Computed values

Mg3AuSn (space group Pmma)
functional: r2SCAN
plasma frequency ωp: 6.75 eV
√⟨v_F²⟩: 10.7 ×10⁵ m/s
resistivity–mean free path product (ρλ): 12.2 ×10⁻¹⁶ Ω m²
ωp,min: 5.15 eV
ħω_p (max): 8.69 eV
ρ × λ (best axis): 8.05 ×10⁻¹⁶ Ω m²

BaPtBi (space group C2/m)
functional: r2SCAN+rVV10
plasma frequency ωp: 3.18 eV
√⟨v_F²⟩: 4.95 ×10⁵ m/s
resistivity–mean free path product (ρλ): 28.5 ×10⁻¹⁶ Ω m²
ωp,min: 0.96 eV
ħω_p (max): 4.29 eV
ρ × λ (best axis): 20.2 ×10⁻¹⁶ Ω m²

Sr3Ir3Zn (space group Cmcm)
functional: r2SCAN
plasma frequency ωp: 2.71 eV
√⟨v_F²⟩: 3.59 ×10⁵ m/s
resistivity–mean free path product (ρλ): 27.1 ×10⁻¹⁶ Ω m²
ωp,min: 2.55 eV
ħω_p (max): 2.81 eV
ρ × λ (best axis): 21.6 ×10⁻¹⁶ Ω m²

Ni5SbP (space group P4/mmm)
functional: r2SCAN
plasma frequency ωp: 4.40 eV
√⟨v_F²⟩: 3.55 ×10⁵ m/s
resistivity–mean free path product (ρλ): 10.3 ×10⁻¹⁶ Ω m²
ωp,min: 4.34 eV
ħω_p (max): 4.43 eV
ρ × λ (best axis): 9.63 ×10⁻¹⁶ Ω m²

La2Mg15Ag2 (space group R-3m)
functional: r2SCAN
plasma frequency ωp: 2.90 eV
√⟨v_F²⟩: 3.73 ×10⁵ m/s
resistivity–mean free path product (ρλ): 24.2 ×10⁻¹⁶ Ω m²
ωp,min: 2.55 eV
ħω_p (max): 3.49 eV
ρ × λ (best axis): 17.1 ×10⁻¹⁶ Ω m²

MnPd6Zn3 (space group P21/m)
functional: r2SCAN
plasma frequency ωp: 4.25 eV
√⟨v_F²⟩: 6.14 ×10⁵ m/s
resistivity–mean free path product (ρλ): 17.8 ×10⁻¹⁶ Ω m²
ωp,min: 3.35 eV
ħω_p (max): 5.02 eV
ρ × λ (best axis): 13.1 ×10⁻¹⁶ Ω m²

TiNi6Ga (space group P4/mmm)
functional: r2SCAN
plasma frequency ωp: 3.04 eV
√⟨v_F²⟩: 2.62 ×10⁵ m/s
resistivity–mean free path product (ρλ): 17.4 ×10⁻¹⁶ Ω m²
ωp,min: 2.91 eV
ħω_p (max): 3.11 eV
ρ × λ (best axis): 16.9 ×10⁻¹⁶ Ω m²

MgAg3Al2 (space group P4/mmm)
functional: r2SCAN
plasma frequency ωp: 6.76 eV
√⟨v_F²⟩: 11.3 ×10⁵ m/s
resistivity–mean free path product (ρλ): 13.2 ×10⁻¹⁶ Ω m²
ωp,min: 6.23 eV
ħω_p (max): 7.01 eV
ρ × λ (best axis): 12.1 ×10⁻¹⁶ Ω m²